Na2PdF4 in P21/c, (11-1) surface, ending in F over F and F, from the bulk band edges
functional: HSE
E_vac − E_VBM: 6.96 eV

GaRhTi2 in F-43m, #216
functional: r²SCAN
CIE L*: 81
CIE a*: -3
b*: 1
colour coordinate C* (CIELAB): 4